ytterbium technetium oxide YbTcO3 (R3c, #161) | r2SCAN | magnetisation: 0.58 T | spin polarisation at Fermi level: -100 %
CdS(110) [F-43m]/CuAlTe2(110) [I-42d] heterojunction | HSE06 (remark: this method missed its lab check) | conduction offset (film less substrate): -1.57 eV
In4GaSb3Te3 (Pmm2, #25) | optB88-vdW | theoretical band gap: 0.00 eV
NiAs-type MgTe (P63/mmc), holes | HSE06 + spin-orbit coupling | highest power factor over relaxation time (300 K): 5.7 ×10¹⁰ W/(m K² s) | highest power factor over relaxation time (600 K): 18 ×10¹⁰ W/(m K² s) | highest power factor over relaxation time (900 K): 35 ×10¹⁰ W/(m K² s)
YScPd2Ga2 (P-3m1) | r2SCAN | bulk modulus: 102 GPa
Mg4Zn2In5 intermetallic (P2/m, #10) | r2SCAN | elastic constant (C11): 65.3 GPa | elastic constant (C12): 43.2 GPa | elastic constant (C13): 41.0 GPa | elastic constant (C22): 63.7 GPa | elastic constant (C23): 39.6 GPa | elastic constant (C33): 71.4 GPa
SrY2GeN4 (Cmcm, #63), electrons in the conduction band | r²SCAN + spin-orbit coupling | Seebeck coefficient at 300 K (doping 1e+18 per cm³): -410 μV/K | Seebeck coefficient at 300 K (doping 1e+19 per cm³): -220 μV/K | Seebeck coefficient at 300 K (doping 1e+20 per cm³): -75 μV/K | Seebeck coefficient at 300 K (doping 1e+21 per cm³): -27 μV/K
Pd5Zn2Al intermetallic (I4/mmm, #139), (100) slab, 4.0 Å film | HSE06 | theoretical band gap: 0.00 eV
glassy Al0.5Hf0.5O1.32N0.29 | r²SCAN+rVV10 (remark: a learned potential made the glass) | Cahill-Pohl minimum thermal conductivity at 300 K: 1.1 W/(m K) | Cahill-Pohl minimum thermal conductivity at high temperature: 1.2 W/(m K) | longitudinal speed of sound: 5.54 km/s | transverse speed of sound: 2.99 km/s
lanthanum nickel oxide La2Ni2O5 (C2/c, #15) | r²SCAN+U | vibrational free energy (50 K): 56 meV/atom | vibrational free energy (100 K): 54 meV/atom | vibrational free energy (200 K): 42 meV/atom | vibrational free energy (298 K): 22 meV/atom | vibrational free energy (600 K): -77 meV/atom | vibrational free energy (1000 K): -265 meV/atom
strontium silver phosphide SrAg2P (I-4m2, #119) | r2SCAN | volume: 23.9 Å³ per atom
Y2Ni2In intermetallic (P4/mbm, #127), (100) slab, Y-terminated, with Ni beneath | r2SCAN | surface energy: 1.43 J/m²
Al2SbP (I-42d) | HSE06+D3 | magnetic moment: 0.00 μB per atom
chromium nickel boride CrNiB3 (Cmcm, #63), (110) slab, terminated by a half-occupied layer of Cr, with a half-occupied layer of Cr and Ni beneath | r2SCAN | surface energy: 2.74 J/m²
IrAg2Co3 intermetallic (P2/m, #10) | SevenNet-l3i5 (machine-learned potential) | bulk modulus: 156 GPa
Pd9Au2Zn (P4/mmm) | r2SCAN | resistivity times mean free path along worst axis: 9.31 ×10⁻¹⁶ Ω m²